{"compound": "monoclinic Ca2Zn2Al3", "space_group": "C2/m, monoclinic", "method": "DFT-r2SCAN", "electric field gradient Vzz at Ca [×10²¹ V/m²]": 1.00, "Ca-site field-gradient asymmetry parameter": 0.66, "magnitude of the Ca quadrupole coupling constant [MHz]": 0.983, "highest NQR transition frequency for Ca [MHz]": 0.201, "electric field gradient Vzz at Zn [×10²¹ V/m²]": 2.89, "Zn-site field-gradient asymmetry parameter": 0.31}
{"compound": "tetragonal PaOTe", "space_group": "P4/nmm, tetragonal", "method": "r²SCAN+rVV10", "electric field gradient Vzz at O [×10²¹ V/m²]": 0.23, "O-site field-gradient asymmetry parameter": 0.00, "magnitude of the O quadrupole coupling constant [MHz]": 0.144, "highest NQR transition frequency for O [MHz]": 0.043, "electric field gradient Vzz at Te [×10²¹ V/m²]": -1.92, "Te-site field-gradient asymmetry parameter": 0.00}
{"compound": "ScZnIn", "space_group": "P63mc", "method": "DFT-r2SCAN", "electric field gradient Vzz at Sc [×10²¹ V/m²]": -2.04, "Sc-site field-gradient asymmetry parameter": 0.00, "magnitude of the Sc quadrupole coupling constant [MHz]": 10.8, "highest NQR transition frequency for Sc [MHz]": 2.32, "electric field gradient Vzz at Zn [×10²¹ V/m²]": 2.18, "Zn-site field-gradient asymmetry parameter": 0.00}
{"compound": "tetragonal Cs2TiBr4", "space_group": "I4/mmm, tetragonal", "method": "r²SCAN+U+rVV10", "electric field gradient Vzz at Cs [×10²¹ V/m²]": -0.83, "Cs-site field-gradient asymmetry parameter": 0.32, "magnitude of the Cs quadrupole coupling constant [MHz]": 0.069, "highest NQR transition frequency for Cs [MHz]": 0.015, "electric field gradient Vzz at Ti [×10²¹ V/m²]": 3.83, "Ti-site field-gradient asymmetry parameter": 0.69}
{"compound": "orthorhombic Na2LuWO4(PO4)", "space_group": "Ibca, orthorhombic", "method": "DFT-r2SCAN", "electric field gradient Vzz at Na [×10²¹ V/m²]": -1.63, "Na-site field-gradient asymmetry parameter": 0.44, "magnitude of the Na quadrupole coupling constant [MHz]": 4.10, "highest NQR transition frequency for Na [MHz]": 2.12, "electric field gradient Vzz at Lu [×10²¹ V/m²]": 7.51, "Lu-site field-gradient asymmetry parameter": 0.88}
{"compound": "monoclinic Fe2Ni6Au", "space_group": "C2/m, monoclinic", "method": "DFT-r2SCAN", "electric field gradient Vzz at Fe [×10²¹ V/m²]": 0.98, "Fe-site field-gradient asymmetry parameter": 0.64}
{"compound": "hexagonal La3Rh2PtSn3", "space_group": "P-62m, hexagonal", "method": "DFT-r2SCAN", "electric field gradient Vzz at La [×10²¹ V/m²]": -8.50, "La-site field-gradient asymmetry parameter": 0.91, "magnitude of the La quadrupole coupling constant [MHz]": 42.3, "highest NQR transition frequency for La [MHz]": 8.26, "electric field gradient Vzz at Rh [×10²¹ V/m²]": 18.6, "Rh-site field-gradient asymmetry parameter": 0.00}
{"compound": "Sc5Ge2As", "space_group": "I4/mcm", "method": "DFT-r2SCAN", "electric field gradient Vzz at Ge [×10²¹ V/m²]": 7.13, "Ge-site field-gradient asymmetry parameter": 0.53, "magnitude of the Ge quadrupole coupling constant [MHz]": 33.8, "highest NQR transition frequency for Ge [MHz]": 5.50, "electric field gradient Vzz at As [×10²¹ V/m²]": 1.88, "As-site field-gradient asymmetry parameter": 0.00}
{"compound": "Ba2CeCrO6", "space_group": "I4/mmm", "method": "r²SCAN+U", "electric field gradient Vzz at Ba [×10²¹ V/m²]": 2.00, "Ba-site field-gradient asymmetry parameter": 0.39, "magnitude of the Ba quadrupole coupling constant [MHz]": 11.4, "highest NQR transition frequency for Ba [MHz]": 5.84, "electric field gradient Vzz at Cr [×10²¹ V/m²]": -8.62, "Cr-site field-gradient asymmetry parameter": 0.65}
{"compound": "orthorhombic CaAg2SiSe4", "space_group": "I222, orthorhombic", "method": "r²SCAN+rVV10", "electric field gradient Vzz at Ag [×10²¹ V/m²]": 12.2, "Ag-site field-gradient asymmetry parameter": 0.80, "electric field gradient Vzz at Ca [×10²¹ V/m²]": -2.58, "Ca-site field-gradient asymmetry parameter": 0.03, "magnitude of the Ca quadrupole coupling constant [MHz]": 2.55, "highest NQR transition frequency for Ca [MHz]": 0.545}
{"compound": "tetragonal NaLi2TlI4", "space_group": "I-42m, tetragonal", "method": "r²SCAN+rVV10", "electric field gradient Vzz at Na [×10²¹ V/m²]": -0.69, "Na-site field-gradient asymmetry parameter": 0.00, "magnitude of the Na quadrupole coupling constant [MHz]": 1.73, "highest NQR transition frequency for Na [MHz]": 0.866, "electric field gradient Vzz at Li [×10²¹ V/m²]": 0.039, "Li-site field-gradient asymmetry parameter": 0.00}
{"compound": "orthorhombic Y2In2AlSn3", "space_group": "Pmmm, orthorhombic", "method": "DFT-r2SCAN", "electric field gradient Vzz at Al [×10²¹ V/m²]": 2.10, "Al-site field-gradient asymmetry parameter": 0.60, "magnitude of the Al quadrupole coupling constant [MHz]": 7.44, "highest NQR transition frequency for Al [MHz]": 2.11}
{"compound": "monoclinic Y6TeSe3S2", "space_group": "C2/m, monoclinic", "method": "DFT-r2SCAN", "electric field gradient Vzz at Te [×10²¹ V/m²]": 4.55, "Te-site field-gradient asymmetry parameter": 0.14, "electric field gradient Vzz at S [×10²¹ V/m²]": -0.65, "S-site field-gradient asymmetry parameter": 0.20, "magnitude of the S quadrupole coupling constant [MHz]": 1.09, "highest NQR transition frequency for S [MHz]": 0.548}
{"compound": "monoclinic TlTm(SO4)2", "space_group": "C2/m, monoclinic", "method": "DFT-r2SCAN", "electric field gradient Vzz at Tl [×10²¹ V/m²]": -3.32, "Tl-site field-gradient asymmetry parameter": 0.01, "electric field gradient Vzz at S [×10²¹ V/m²]": -3.05, "S-site field-gradient asymmetry parameter": 0.11, "magnitude of the S quadrupole coupling constant [MHz]": 5.11, "highest NQR transition frequency for S [MHz]": 2.56}
{"compound": "tetragonal Mg2PtAu", "space_group": "P4/mmm, tetragonal", "method": "DFT-r2SCAN", "electric field gradient Vzz at Mg [×10²¹ V/m²]": -0.78, "Mg-site field-gradient asymmetry parameter": 0.59, "magnitude of the Mg quadrupole coupling constant [MHz]": 3.74, "highest NQR transition frequency for Mg [MHz]": 1.06}
{"compound": "orthorhombic VOBr", "space_group": "Pmmn, orthorhombic", "method": "r²SCAN+U+rVV10", "electric field gradient Vzz at V [×10²¹ V/m²]": 5.35, "V-site field-gradient asymmetry parameter": 0.96, "magnitude of the V quadrupole coupling constant [MHz]": 6.72, "highest NQR transition frequency for V [MHz]": 1.30, "electric field gradient Vzz at O [×10²¹ V/m²]": 1.86, "O-site field-gradient asymmetry parameter": 0.14}
{"compound": "orthorhombic Y3RuZn2", "space_group": "Cmmm, orthorhombic", "method": "DFT-r2SCAN", "electric field gradient Vzz at Ru [×10²¹ V/m²]": -0.76, "Ru-site field-gradient asymmetry parameter": 0.03, "magnitude of the Ru quadrupole coupling constant [MHz]": 8.49, "highest NQR transition frequency for Ru [MHz]": 2.55}
{"compound": "monoclinic YAu2Sn2", "space_group": "P2_1/m, monoclinic", "method": "DFT-r2SCAN", "electric field gradient Vzz at Y [×10²¹ V/m²]": 4.48, "Y-site field-gradient asymmetry parameter": 0.52}
{"compound": "KTlCdGeTe4", "space_group": "I222", "method": "r²SCAN+rVV10", "electric field gradient Vzz at Cd [×10²¹ V/m²]": -3.33, "Cd-site field-gradient asymmetry parameter": 0.03, "electric field gradient Vzz at Ge [×10²¹ V/m²]": 0.46, "Ge-site field-gradient asymmetry parameter": 0.56, "magnitude of the Ge quadrupole coupling constant [MHz]": 2.16, "highest NQR transition frequency for Ge [MHz]": 0.351}
{"compound": "triclinic RbK6NaO", "space_group": "P1, triclinic", "method": "DFT-r2SCAN", "electric field gradient Vzz at Rb [×10²¹ V/m²]": -0.89, "Rb-site field-gradient asymmetry parameter": 0.42, "magnitude of the Rb quadrupole coupling constant [MHz]": 2.89, "highest NQR transition frequency for Rb [MHz]": 1.48, "electric field gradient Vzz at Na [×10²¹ V/m²]": 0.01, "electric field gradient Vzz at O [×10²¹ V/m²]": -0.08}
{"compound": "tetragonal Y5Au4Al", "space_group": "P4/mmm, tetragonal", "method": "DFT-r2SCAN", "electric field gradient Vzz at Al [×10²¹ V/m²]": -0.69, "Al-site field-gradient asymmetry parameter": 0.00, "magnitude of the Al quadrupole coupling constant [MHz]": 2.46, "highest NQR transition frequency for Al [MHz]": 0.737}
{"compound": "tetragonal BaCaAs", "space_group": "I4/mmm, tetragonal", "method": "r²SCAN+rVV10", "electric field gradient Vzz at Ba [×10²¹ V/m²]": -0.88, "Ba-site field-gradient asymmetry parameter": 0.00, "magnitude of the Ba quadrupole coupling constant [MHz]": 5.01, "highest NQR transition frequency for Ba [MHz]": 2.50, "electric field gradient Vzz at Ca [×10²¹ V/m²]": 0.49, "Ca-site field-gradient asymmetry parameter": 0.68}
{"compound": "Ca2MgAsN", "space_group": "P4/mmm", "method": "DFT-r2SCAN", "electric field gradient Vzz at N [×10²¹ V/m²]": 3.59, "N-site field-gradient asymmetry parameter": 0.00, "magnitude of the N quadrupole coupling constant [MHz]": 1.78, "highest NQR transition frequency for N [MHz]": 1.33}
{"compound": "FeAlF6", "space_group": "P-31c", "method": "r²SCAN+U", "electric field gradient Vzz at F [×10²¹ V/m²]": 11.1, "F-site field-gradient asymmetry parameter": 0.30}